First-principles data

Crystal	Space group	Theory	Result
CaPt3P	I4mm	r2SCAN+SOC	cell volume V (10 atoms) 173.5 Å³
Ni2RhSi6	I4/mmm	DFT (r2SCAN)	volume of the unit cell 244.3 Å³; number of atoms in the cell 18
Tl2MnF6	F-43m	hybrid DFT (HSE06)	volume of the conventional unit cell (36 atoms) 629.6 Å³
HfWCN	P3m1	DFT (PBE)	unit-cell volume (Z = 1) 45.30 Å³
clinoenstatite (MgSiO3)	-	DFT (r2SCAN)	unit cell volume (40 atoms) 415.2 Å³; volume per atom 10.38 Å³
alpha-PbO2-type GeO2	Pbcn	DFT (PBEsol)	unit-cell volume (Z = 4) 110.8 Å³
La4SnPSe2	P2/m	r2SCAN+rVV10	volume of the unit cell 240.0 Å³; number of atoms in the cell 8
ZrVC	I-42d	hybrid DFT (HSE06)	volume of the unit cell (24 atoms) 329.1 Å³; volume per atom 13.71 Å³
IrAl7	Fm-3m	DFT (PBEsol)	conventional cell volume 481.2 Å³; number of atoms in the cell 32
TiSi	Cmcm	AM05	unit cell volume (8 atoms) 115.7 Å³
CdPtNiPb	F-43m	DFT (r2SCAN)	unit cell volume 280.8 Å³; number of atoms in the cell 16
SrSc2ZrO6	P-3m1	vdW-DF-cx	unit-cell volume 136.1 Å³; number of atoms in the cell 10
In2Al5As4Bi3	R3m	DFT (PBEsol)	unit cell volume (hexagonal axes, 42 atoms) 1176 Å³
CuF3	C2/m	DFT (LDA)	volume of the conventional unit cell (16 atoms) 181.7 Å³
HfTiCN	P2/m	AM05	volume of the conventional unit cell (Z = 2) 85.50 Å³
SiC3	P-4m2	PBEsol+D3	unit cell volume 31.61 Å³; number of formula units Z 1; volume per atom 7.902 Å³
Sc2RhCu	Fm-3m	hybrid DFT (HSE06)	volume of the conventional unit cell 270.9 Å³; number of atoms in the cell 16; volume per atom 16.93 Å³
SbAsSe3	Pnma	r2SCAN+D4	unit cell volume (Z = 4) 536.4 Å³
BaHfRhP2	F222	SevenNet-l3i5 (machine-learned potential)	cell volume V (20 atoms) 445.5 Å³
CsTaPS6	P21/c	r2SCAN+rVV10	unit-cell volume (Z = 8) 1882 Å³
Ta11W3Pt2Se2	P4mm	r2SCAN+rVV10	cell volume V (Z = 1) 315.0 Å³; volume per atom 17.50 Å³
HfAgZn	P-6m2	DFT (r2SCAN)	cell volume V 52.29 Å³; number of formula units Z 1
W2MoSe4Te2	P3m1	rev-vdW-DF2	unit cell volume 205.3 Å³; number of atoms in the cell 9; volume per atom 22.81 Å³
Ta3Mo3Pt2	R32	optB86b-vdW	conventional cell volume (hexagonal axes) 392.7 Å³; number of atoms in the cell 24; volume per atom 16.36 Å³
RbBaSb	P63/mmc	AM05	volume of the unit cell (6 atoms) 237.7 Å³
Na3Ca2ReO6	C2/m	DFT (r2SCAN)	volume of the conventional unit cell (Z = 2) 302.4 Å³
spinel-type K2Zn(CN)4	-	r2SCAN+D4	cell volume 1935 Å³; number of formula units Z 8; volume per atom 21.99 Å³
WSSe	R3m	PBE+D3(BJ)	volume of the unit cell (hexagonal axes, Z = 3) 166.5 Å³
AgHg2InSe4	Cm	HISS+SOC	cell volume 451.4 Å³; number of formula units Z 2
Al2O2Se	Cmc21	r2SCAN+rVV10	conventional cell volume 306.8 Å³; number of atoms in the cell 20
CoCu6Sn6Sb2	P-3m1	DFT (r2SCAN)	unit cell volume 287.7 Å³; number of formula units Z 1
Mg2NiO3	Immm	hybrid DFT (HSE06)	volume of the unit cell 110.2 Å³; number of atoms in the cell 12